- monoclinic RaSr2OsO6(O2) (P2/m, #10), 189Os Mössbauer spectrum: DFT (r2SCAN) osmium isomer shift δ_IS (rel. to Ir-189 source) -2.64 mm/s
- monoclinic potassium osmate (C2/m, #12), 189Os Mössbauer spectrum: DFT (r2SCAN) osmium isomer shift δ_IS (rel. to Ir-189 source) -1.54 mm/s
- triclinic Bi3OsO8 (P-1, #2), 189Os Mössbauer spectrum: DFT (r2SCAN) osmium isomer shift δ_IS (rel. to Ir-189 source) -1.57 mm/s
- cubic Ra2AmOsO6 (Fm-3m, #225), 189Os Mössbauer spectrum: DFT (r2SCAN) osmium isomer shift δ_IS (rel. to Ir-189 source) 0.15 mm/s
- triclinic Ce6OsBr10 (P-1, #2), 189Os Mössbauer spectrum: DFT (r2SCAN) osmium isomer shift δ_IS (rel. to Ir-189 source) -3.21 mm/s
- tetragonal RbOsIrP2 (I-4m2, #119), 189Os Mössbauer spectrum: DFT (r2SCAN) osmium isomer shift δ_IS (rel. to Ir-189 source) 0.45 mm/s